Computed values

Task: estimate the r²SCAN+rVV10 result for BiPa2S6 (space group P-3).
Answer: total spin moment per formula unit 0.00 μB

Q: What does r²SCAN give for SrB2C2 (space group P4/mbm)?
A: The net magnetic moment is 0.00 μB/formula unit.

Q: What does r²SCAN+rVV10 give for Dy2O2(SO4) (space group C2/c) (remark: 4f moments left out)?
A: The total magnetic moment is 0.00 μB per formula unit.

Q: What does r²SCAN give for Zr2SiO6 (space group P2/c)?
A: The magnetic moment is 0.00 μB per formula unit.

Task: estimate the r²SCAN result for cubic Laves phase SrPd2.
Answer: total spin moment per formula unit 0.00 μB

Task: estimate the HSE06 result for MnTiO3 (space group Pnma) (remark: not the ground state).
Answer: total spin moment 5.0 μB/formula unit

Task: estimate the r²SCAN result for MnSe (manganese selenide) (space group I-4m2).
Answer: net magnetic moment 0.00 μB/formula unit

Q: What does r²SCAN give for Co3RuO8 (cobalt ruthenium oxide) (space group Immm)?
A: The total magnetic moment is 1.02 μB per formula unit.

Task: estimate the PBEsol+SOC result for Pr2Sn2O5S2 (space group I4/mmm) (remark: another spin order may be lower).
Answer: total magnetic moment per formula unit 3.84 μB

Task: estimate the LDA result for Cu2MnGeSe4 (space group Pmn21) (remark: other calculations of this phase find no net moment).
Answer: magnetic moment 4.97 μB/formula unit

Task: estimate the r²SCAN result for Na4Cu2OTe2 (space group I4/mmm).
Answer: total magnetic moment per formula unit 0.00 μB

Q: What does r²SCAN+rVV10 give for Ba2CaBi2 intermetallic (space group Cmc21)?
A: The net magnetic moment is 0.00 μB/formula unit.

Q: What does r²SCAN+rVV10 give for K4MgF6 (potassium magnesium fluoride) (space group R-3c)?
A: The net magnetic moment is 0.00 μB per formula unit.

Task: estimate the r²SCAN+rVV10 result for La3SbAsO (space group P21/m).
Answer: magnetic moment per formula unit 0.22 μB

Q: What does r²SCAN give for Y6NiRu5 intermetallic (space group Cmmm)?
A: The net magnetic moment is 0.00 μB/formula unit.

Task: estimate the r²SCAN result for Sr7CaSi4S16 (space group P1).
Answer: total spin moment 0.00 μB/formula unit

Task: estimate the r²SCAN result for Y2ThRu6 intermetallic (space group R-3m) (remark: the magnetic order is undecided).
Answer: total spin moment per formula unit 0.27 μB

Q: What does r²SCAN give for GdBiO3 (gadolinium bismuth oxide) (space group Pnma) (remark: the magnetic order is undecided)?
A: The total spin moment per formula unit is 0.00 μB.

Q: What does PBEsol give for Mn2FeAs (manganese iron arsenide) (space group F-43m) (remark: other calculations of this phase find no net moment)?
A: The net moment m per formula unit is 3.00 Bohr magnetons.

Q: What does r²SCAN+rVV10 give for calcium ferrite-type NaScTiO4?
A: The total magnetic moment is 0.00 μB/formula unit.

Task: estimate the PBE+U result for Ca8MnGe2O14 (space group Imm2) (remark: another spin order may be lower).
Answer: net magnetic moment 3.0 μB per formula unit

Task: estimate the r²SCAN result for TiAs (titanium arsenide) (space group P-6m2) (remark: another spin order may be lower).
Answer: total magnetic moment 0.90 μB/formula unit

Q: What does TPSSh give for CaMnCl6 (calcium manganese chloride) (space group R-3) (remark: another spin order may be lower)?
A: The total magnetic moment is 3.00 μB per formula unit.

Task: estimate the r²SCAN result for SrW5Si3 (space group Pmm2).
Answer: magnetic moment 0.00 μB/formula unit